Calculated properties

Crystal  Symmetry  Method  Result
tetragonal Al8Cr4Th  I4/mmm  PBEsol  DOS near E_F (about ±0.4 eV) 0.786 states/eV per atom; spin polarization near E_F -4.43 %; maximum local spin moment 0.384 μ_B
tetragonal Sc2SeS  P4/mmm  SCAN  DOS near E_F (about ±0.4 eV) 0.510 states/eV per atom
cubic CdY  Pm-3m  LDA  DOS near E_F (about ±0.4 eV) 0.970 states/eV per atom
cubic ZrC  -  WC  DOS near E_F (about ±0.4 eV) 0.151 states/eV per atom
L12 SnPt3  -  PBEsol  DOS near E_F (about ±0.4 eV) 0.338 states/eV per atom; VRH shear modulus G 67.50 GPa; aggregate Young's modulus Y (VRH) 184.5 GPa; elastic constant C11 300.4 GPa; elastic constant C12 196.6 GPa; elastic constant C44 80.48 GPa
tetragonal AlGaBi2Sb4  I-42m  r2SCAN  DOS near E_F (about ±0.4 eV) 0.314 states/eV per atom
tetragonal Pd3Co2Fe5  P4/mmm  PBE  DOS near E_F (about ±0.4 eV) 0.840 states/eV per atom; spin polarization near E_F -61.93 %; maximum local spin moment 3.046 μ_B
orthorhombic VTiSi2  Pmm2  PBE  DOS near E_F (about ±0.4 eV) 0.705 states/eV per atom